* La₈Sb₃AsTe₄ in R-3m: r²SCAN+rVV10 energy above hull 8 meV/atom, cohesive energy 5.22 eV/atom, states at Fermi level 0.42 per eV per atom, unenhanced Sommerfeld coefficient 16.0 mJ/(mol K²), density 6.36 g/cm³, formation energy with spin-orbit coupling -1.760 eV/atom
* NdRuGe in P4/nmm: r2SCAN energy above hull 0.0 meV/atom, states at Fermi level 0.79 per eV per atom, unenhanced Sommerfeld coefficient 5.58 mJ/(mol K²), density 8.31 g/cm³
* HfZrTi2As2 in I4mm: PBEsol+DMFT electronic heat capacity coefficient γ 8.352 mJ/(mol K²)
* VSn2 in Fddd: r2SCAN energy above hull 38 meV/atom, cohesive energy 3.78 eV/atom, states at Fermi level 0.47 per eV per atom, unenhanced Sommerfeld coefficient 3.33 mJ/(mol K²), density 7.71 g/cm³, formation energy with spin-orbit coupling -0.045 eV/atom
* Au₂Bi₃ in P6₃/mmc: r²SCAN+rVV10 energy above hull 28 meV/atom, cohesive energy 3.03 eV/atom, states at Fermi level 0.37 per eV per atom, unenhanced Sommerfeld coefficient 4.30 mJ/(mol K²), density 12.56 g/cm³, formation energy with spin-orbit coupling 0.067 eV/atom
* V₆GaNi in Pm-3: PBEsol+DMFT electronic heat capacity coefficient γ 58.600 mJ/(mol K²)
* MnCo2PtN in P4/mmm: r2SCAN energy above hull 40 meV/atom, cohesive energy 4.91 eV/atom, states at Fermi level 0.52 per eV per atom, unenhanced Sommerfeld coefficient 6.10 mJ/(mol K²), density 11.17 g/cm³, formation energy with spin-orbit coupling -0.270 eV/atom
* ordered AlSb₀.₇₅As₀.₂₅ in P-43m: r²SCAN+rVV10 vibrational entropy (50 K) 7.8 J/(mol K), vibrational entropy (100 K) 21.4 J/(mol K), vibrational entropy (200 K) 44.8 J/(mol K), vibrational entropy (298 K) 61.8 J/(mol K), vibrational entropy (600 K) 94.8 J/(mol K), vibrational entropy (1000 K) 119.8 J/(mol K)
* TlCuOsO₅ in C2/c: r2SCAN energy above hull 52 meV/atom, cohesive energy 4.47 eV/atom, states at Fermi level 0.10 per eV per atom, unenhanced Sommerfeld coefficient 1.92 mJ/(mol K²), density 8.28 g/cm³, formation energy with spin-orbit coupling -0.912 eV/atom
* GdNi12B6 in R-3m: r2SCAN energy above hull 0.0 meV/atom, cohesive energy 5.50 eV/atom, states at Fermi level 0.47 per eV per atom, unenhanced Sommerfeld coefficient 21.3 mJ/(mol K²), density 8.18 g/cm³
* Mn₂Fe₃Al₃ in Immm: r2SCAN energy above hull 63 meV/atom, cohesive energy 4.10 eV/atom, states at Fermi level 0.48 per eV per atom, unenhanced Sommerfeld coefficient 9.12 mJ/(mol K²), density 5.66 g/cm³
* KAu in Pm-3m: r2SCAN energy above hull 32 meV/atom, cohesive energy 2.44 eV/atom, states at Fermi level 0.018 per eV per atom, unenhanced Sommerfeld coefficient 0.08 mJ/(mol K²), density 6.48 g/cm³, formation energy with spin-orbit coupling -0.244 eV/atom
* Hf₄ZnC₂ in Cmcm: r2SCAN energy above hull 32 meV/atom, cohesive energy 6.74 eV/atom, states at Fermi level 0.38 per eV per atom, unenhanced Sommerfeld coefficient 6.23 mJ/(mol K²), density 12.17 g/cm³, formation energy with spin-orbit coupling -0.721 eV/atom
* KErO₂ in R-3m: r²SCAN, quasi-harmonic to first order, at constant pressure, with the electrons' part, if any heat capacity at constant pressure at 300 K by r2SCAN 87.2 J/(mol K)
* NiAsTe in P3m1: PBEsol+DMFT electronic heat capacity coefficient γ 3.357 mJ/(mol K²)
* AgIrF₅ in C2/c: r2SCAN vibrational entropy (50 K) 30.1 J/(mol K), vibrational entropy (100 K) 74.9 J/(mol K), vibrational entropy (200 K) 148.4 J/(mol K), vibrational entropy (298 K) 203.0 J/(mol K), vibrational entropy (600 K) 313.6 J/(mol K), vibrational entropy (1000 K) 400.4 J/(mol K)
* TaCo3S4 in P-43m, on the lattice of VCo3S4: PBEsol+DMFT electronic heat capacity coefficient γ 22.272 mJ/(mol K²)
* CoNi₃Si₂ in P2₁/m, double counting: fixed, bands: r2scan, kelvin: 600: r²SCAN+DMFT at 600 K with a fixed double counting magnetic ions' share of the states at the poorer edge of the gap by DMFT, taken as 0 if there is no gap or a wide band sets it 0.00 %, electronic heat capacity coefficient by DMFT 5.4 mJ/(mol K²)
* Ca₂RhO₄ in Pbam: r2SCAN energy above hull 16 meV/atom, cohesive energy 5.27 eV/atom, states at Fermi level 0.20 per eV per atom, unenhanced Sommerfeld coefficient 3.29 mJ/(mol K²), density 4.78 g/cm³
* La₁₂SnSi₆ in Im-3: r2SCAN energy above hull 53 meV/atom, cohesive energy 4.77 eV/atom, states at Fermi level 0.59 per eV per atom, unenhanced Sommerfeld coefficient 26.6 mJ/(mol K²), density 5.56 g/cm³, formation energy with spin-orbit coupling -0.642 eV/atom
* ScFeGa in Amm2: r2SCAN energy above hull 37 meV/atom, cohesive energy 4.26 eV/atom, states at Fermi level 0.39 per eV per atom, unenhanced Sommerfeld coefficient 2.73 mJ/(mol K²), density 5.96 g/cm³
* Y2Fe2Ga in Immm, on the lattice of Y2Ru2Ga: PBEsol+DMFT electronic heat capacity coefficient γ 50.15 mJ/(mol K²)
* Ca₂SrO₃ in P-3m1: r2SCAN lowest optical phonon at the zone centre (negative if imaginary) 121.3 cm⁻¹, mean linear thermal expansion coefficient at 300 K 11.52 10⁻⁶/K, thermal expansion coefficient across the c axis at 300 K 11.60 10⁻⁶/K, thermal expansion coefficient along the c axis at 300 K 11.34 10⁻⁶/K, mean Grüneisen parameter at 300 K 1.562, heat capacity at constant pressure at 300 K 130.92 J/(mol K)
* D022 NbGa₃, uniaxial [001] strain of -0.8%: PBEsol+DMFT electronic heat capacity coefficient γ 1.804 mJ/(mol K²)